At the r2SCAN level, AgGa5Sn intermetallic (P4/mmm, tetragonal) shows a DOS(E_F) of 0.42 per eV per atom. At the r2SCAN level, Zr6MnFe (Amm2) shows a DOS(E_F) of 0.93 per eV per atom. At the r2SCAN level, YZrRh intermetallic (Pnma, orthorhombic) shows a DOS(E_F) of 0.89 per eV per atom. According to r2SCAN, HfNi6Al6 intermetallic (Immm, orthorhombic) has a DOS(E_F) of 0.49 per eV per atom. According to r2SCAN, Hf2ZrRu3 intermetallic (P4/mmm, tetragonal) has a DOS(E_F) of 0.20 per eV per atom.